First-principles data

Task: estimate the PBEsol result for rhombohedral La2Zn17 in R-3m.
Answer: unit-cell volume (hexagonal axes) 907.4 Å³, number of atoms in the cell 57 and volume per atom 15.92 Å³

Q: What does r²SCAN+rVV10 give for trigonal W3Se2Te4 in P3m1?
A: The unit-cell volume is 221.6 Å³, the number of formula units Z is 1 and the volume per atom is 24.62 Å³.

Task: estimate the PW91 result for tetragonal InLiO in P4/mmm.
Answer: unit-cell volume 41.61 Å³ and number of atoms in the cell 3

Task: estimate the HSE06+D3 result for tetragonal Hg4CdSe5 in I-4m2.
Answer: unit-cell volume 561.4 Å³ and number of formula units Z 2

Q: What does PBEsol give for rhombohedral MgLu2TiO6 in R-3?
A: The unit-cell volume (hexagonal axes) is 341.1 Å³, the number of formula units Z is 3 and the volume per atom is 11.37 Å³.

Task: estimate the WC result for sphalerite (ZnS).
Answer: unit-cell volume 156.7 Å³ and number of atoms in the cell 8

Q: What does optB86b-vdW give for O'3-NaNiO2 in C2/m?
A: The unit-cell volume (Z = 2) is 79.52 Å³.

Q: What does optB88-vdW give for cubic Li2S?
A: The unit-cell volume is 189.4 Å³, the number of atoms in the cell is 12 and the volume per atom is 15.79 Å³.

Q: What does r²SCAN+rVV10 give for CsCoPdF5 in Imma?
A: The unit-cell volume is 506.6 Å³ and the number of atoms in the cell is 32.

Task: estimate the r²SCAN result for cubic MnCu4Sn in F-43m.
Answer: unit-cell volume (24 atoms) 331.9 Å³

Q: What does r²SCAN give for orthorhombic Zr4Mo3Re3Tc2 in Amm2?
A: The unit-cell volume (Z = 2) is 423.6 Å³.

Q: What does PET-OMat-S (machine-learned potential) give for tetragonal CoRhAg2Cu4 in P4/nmm?
A: The unit-cell volume (Z = 2) is 217.2 Å³.